cubic perovskite CsHgF3 (Pm-3m); PBEsol; lowest optical phonon at the zone centre (negative if imaginary): 57.64 cm⁻¹
Zr3NiAl2C (Fd-3m); r2SCAN (remark: metallic, and in good metals electrons carry most of the heat); bulk over shear modulus: 1.45; longitudinal sound speed: 7.08 km/s; transverse sound speed: 4.24 km/s; mean sound speed: 4.69 km/s; Debye temperature: 556 K; minimum lattice thermal conductivity: 1.4 W/(m K)
TiVZr$_2$ (No. 225); r2SCAN; wavelength (dip in reflectance): 520 nm; reflectance (dip in reflectance): 43 %
GaInP$_2$S$_8$ (No. 16); r2SCAN+rVV10; quadrupole coupling size (Ga): 14.1 MHz; highest NQR line (Ga): 8.00 MHz
In3Se (R-3m); PBEsol+SOC (remark: doubtful: it includes the strain energy of another functional's geometry); formation energy: -0.19 eV/atom
crystalline NbTiN$_2$ on an a-ZrO$_2$ substrate, interfacial oxygen 7 nm⁻²; r2SCAN with HSE06 band edges (remark: a learned potential made the glass; doubtful); hole barrier: 3.033 eV
Cu(110) on top of ScNiSb(110); r2SCAN+rVV10; shortest distance across: 2.49 Å; interface dipole: 0.578 eV
Dy$_2$O$_3$(110)/t-HfO$_2$(100); r2SCAN+rVV10 with HSE06 band edges (remark: 4f levels left out); valence offset (film less substrate): -0.101 eV; conduction offset (film less substrate): -0.914 eV